{"compound": "Sr2GaSiP", "space_group": "P2_1/m, No. 11", "system": "point defect Sn_Ga", "method": "r2SCAN+rVV10 with HSE06 band edges", "remark": "further charges may be stable", "(+1/0) CTL above the VBM [eV]": 0.28, "(+1/0) CTL below the CBM [eV]": 0.16}
{"compound": "monoclinic HfO2", "space_group": "P21/c", "system": "Ti on Hf's site next to Y on Hf's site", "method": "r2SCAN", "(0/−1) CTL above the VBM [eV]": 0.05, "(−1/−2) CTL above the VBM [eV]": 3.63, "(−2/−3) CTL above the VBM [eV]": 4.67}
{"compound": "NaTa3O8", "space_group": "Ibam", "system": "Ta vacancy, site 8j at 0.24 0.26 0", "method": "HSE06", "remark": "further charges may be stable", "(+3/+2) CTL above the VBM [eV]": 0.76, "(+3/+2) CTL below the CBM [eV]": 3.47, "(+2/+1) CTL above the VBM [eV]": 1.37, "(+2/+1) CTL below the CBM [eV]": 2.86, "(+1/−1) CTL above the VBM [eV]": 1.81, "(+1/−1) CTL below the CBM [eV]": 2.42}
{"compound": "fergusonite lanthanum niobate", "system": "point defect O_i", "method": "r2SCAN with HSE06 band edges", "remark": "further charges may be stable", "(+2/0) CTL above the VBM [eV]": 1.07, "(+2/0) CTL below the CBM [eV]": 4.29, "(0/−2) CTL above the VBM [eV]": 2.41, "(0/−2) CTL below the CBM [eV]": 2.96}
{"compound": "alpha-quartz SiO2", "space_group": "P3221", "system": "C on Si's site next to interstitial F", "method": "r2SCAN", "remark": "C_Si–F_i(0) can rearrange into a lower defect; C_Si–F_i can rearrange into a lower defect", "(0/−2) CTL above the VBM [eV]": 4.80}
{"compound": "BiO(IO3)", "space_group": "Pca21", "system": "Mg on Bi's site", "method": "r2SCAN+rVV10 with HSE06 band edges", "(+3/+2) CTL above the VBM [eV]": 0.09, "(+3/+2) CTL below the CBM [eV]": 3.45}
{"compound": "Cs2Rb3Br5", "space_group": "C2/m", "system": "Br vacancy, site 2d at 0 0.5 0.5", "method": "r2SCAN+rVV10 with HSE06 band edges", "(+1/0) CTL above the VBM [eV]": 4.62, "(+1/0) CTL below the CBM [eV]": 0.58}
{"compound": "berndtite (tin disulfide)", "space_group": "P-3m1, No. 164", "system": "point defect Al_Sn", "method": "HSE06", "(+1/−1) CTL above the VBM [eV]": 0.89, "(+1/−1) CTL below the CBM [eV]": 1.51}
{"compound": "silver zinc phosphate", "space_group": "P2_1, No. 4", "system": "point defect Mn_Zn, on the 2a site, fractional coordinates 0.06, 0.69, 0.67", "method": "r2SCAN with HSE06 band edges", "remark": "further charges may be stable", "(+1/0) CTL above the VBM [eV]": 1.16, "(+1/0) CTL below the CBM [eV]": 2.74}
{"compound": "ordered Hg0.25Cd0.75Se", "space_group": "Pmn2_1, No. 31", "system": "point defect Cd_i", "method": "r2SCAN+rVV10 with HSE06 band edges", "remark": "further charges may be stable", "(+2/+1) CTL above the VBM [eV]": 1.10, "(+2/+1) CTL below the CBM [eV]": 0.03, "(+1/0) CTL above the VBM [eV]": 1.13, "(+1/0) CTL below the CBM [eV]": 0.01}
{"compound": "ordered Mg0.5Cd0.5Te", "space_group": "R3m, No. 160", "system": "point defect Pm_Cd", "method": "r2SCAN+rVV10 with HSE06 band edges", "remark": "further charges may be stable; 4f levels left out", "(+1/−1) CTL above the VBM [eV]": 2.15, "(+1/−1) CTL below the CBM [eV]": 0.07}
{"compound": "In2MoO6", "space_group": "P4_2/mnm, No. 136", "system": "point defect H_i", "method": "HSE06", "remark": "further charges may be stable", "(+1/0) CTL above the VBM [eV]": 2.23, "(+1/0) CTL below the CBM [eV]": 0.09}
{"compound": "magnesium oxide", "space_group": "Fm-3m, No. 225", "system": "Al_Mg–B_Mg", "method": "PBE0", "remark": "Al_Mg–B_Mg(-1) has rearranged away from the named sites; Al_Mg–B_Mg(-3) can rearrange into a lower defect; Al_Mg–B_Mg(-3) has rearranged away from the named sites; the host may rearrange around Al_Mg–B_Mg(-3); some electrons of Al_Mg–B_Mg(-3) may be the host's own; Al_Mg–B_Mg can rearrange into a lower defect", "(−1/−3) CTL above the VBM [eV]": 6.71}
{"compound": "θ-alumina", "space_group": "C2/m, No. 12", "system": "point defect Vac_Al", "method": "HSE06", "remark": "the host may rearrange around v_Al(+1)", "(+1/0) CTL above the VBM [eV]": 0.86, "(+1/0) CTL below the CBM [eV]": 5.71}
{"compound": "CaZn(CO3)2", "space_group": "R-3", "system": "Li on Ca's site", "method": "r2SCAN with HSE06 band edges", "remark": "further charges may be stable", "(0/−1) CTL above the VBM [eV]": 1.47, "(0/−1) CTL below the CBM [eV]": 4.71}
{"compound": "C13H11ClCuN3", "space_group": "Cmc2_1, No. 36", "system": "point defect O_Cl", "method": "HSE06", "remark": "further charges may be stable", "(0/−1) CTL above the VBM [eV]": 2.06, "(0/−1) CTL below the CBM [eV]": 0.41}